DFT results

rhombohedral Sb2Te3 (R-3m); vdW-DF-cx; net magnetic moment 0.00 μB per formula unit
monoclinic Al5AuCo2MnPt (Pm); LDA (remark: another spin order may be lower); total magnetic moment 1.23 μB per formula unit
monoclinic Nb3Se4 (C2/m); r2SCAN; net magnetic moment 0.00 μB/formula unit
triclinic C10H10FeN4O10 (P-1); HSE06; total spin moment 4.00 μB/formula unit
HfZrTe2O8 (Pnc2); r²SCAN+D4; net magnetic moment 0.00 μB/formula unit
full-Heusler Co2GeTi; r2SCAN; total spin moment per formula unit 2.0 μB
monoclinic LiNa3O16V8 (Pm); r2SCAN (remark: another spin order may be lower); total spin moment 12.01 μB per formula unit
cubic Mg3NSb (Pm-3m); r²SCAN+rVV10; net moment per formula unit 0.00 μB